At the r2SCAN+rVV10 level, monoclinic TlNaRb2Cl6 (P21/c) shows an electrons per atom (filled shells, Rb 4p) of 6.0, a band centre from the valence band top (filled shells, Rb 4p) of -8.15 eV, an electrons per atom (filled shells, Tl 6s) of 1.0, a band centre from the valence band top (filled shells, Tl 6s) of -5.48 eV, an electrons per atom (filled shells, Tl 6p) of 1.3 and an electrons per atom (filled shells, Cl 3p) of 5.6. At the r²SCAN level, hexagonal Ru19Zr5P12 (P-62m) shows a states at the Fermi level of 0.46 per eV per atom.